[r²SCAN+rVV10] C20H22AuF6N2O6Sb (space group No. 2): hole mass 7° off [1−1−1] = 1.9 m_e, hole mass 26° off [111] = 9.4 m_e, hole mass 11° off [01−1] = 45 m_e
[r²SCAN+rVV10] amorphous hafnium silicon aluminum oxynitride (Hf0.76Si0.17Al0.07O0.786N0.786) (remark: a learned potential made the glass; this method failed its lab check; its conductivities tend to be low): Allen-Feldman thermal conductivity at 300 K = 0.750 W/(m·K), thermal diffusivity (300 K) = 0.315 mm²/s
[r2SCAN] CoPt2 (space group No. 139): avg. Im ε_inter for λ from 800 to 2500 nm = 53
[r2SCAN] AlB2-type niobium diboride (space group No. 191): compressive thermal stress along a per unit temperature rise in a fixed cell at 300 K = 4.7 MPa/K, thermal pressure coefficient along the b axis at 300 K = 4.7 MPa/K, ∂Pc/∂T at constant strain at 300 K = 6.6 MPa/K
[PBEsol] Ga2GeS (space group No. 166): min. optical phonon freq. at Γ (imag. as negative) = 102.6 1/cm
[PBEsol] SnGe2Si2 (space group No. 160): min. optical phonon freq. at Γ (imag. as negative) = 42.67 1/cm, lattice thermal conductivity (κxx + κyy + κzz)/3 at 300 K = 34.49 W/(m·K), lattice thermal conductivity perpendicular to the c axis at 300 K = 39.00 W/(m·K), phonon thermal conductivity along the c-axis at 300 K = 25.48 W/(m·K), mean κ_lat of the monoisotopic crystal at T = 300 K = 40.58 W/(m·K)
[r2SCAN] Sc6HfZr2 (space group No. 12): mean Bader charge on hafnium atoms = -1.64 e, mean Bader charge on zirconium atoms = -1.07 e
[r²SCAN shifted to the HSE06 gap] Ag2CuPt2O6 (space group No. 12): static refractive index n(0) = 2.35, electronic part of the relative permittivity (εel) = 5.53, n(589 nm) = 2.47, optical birefringence (λ → ∞) = 0.204, 589 nm birefringence = 0.241, optical absorption edge at 1 μm⁻¹ (direct transitions only) = 2.80 eV